{"compound": "NbMo2TiC2", "space_group": "No. 6", "method": "DFT (r2SCAN)", "density ρ [g/cm³]": 7.636, "mean nearest-neighbour (NN) spacing [Å]": 2.104, "a-axis lattice constant [Å]": 4.772, "lattice parameter b [Å]": 3.076, "lattice constant c [Å]": 5.285, "interaxial angle β in the conventional cell [°]": 90.69}
{"compound": "amorphous In45Ga28Ge27 oxide", "method": "r2SCAN+rVV10", "remark": "a learned potential made the glass", "density ρ [g/cm³]": 5.76}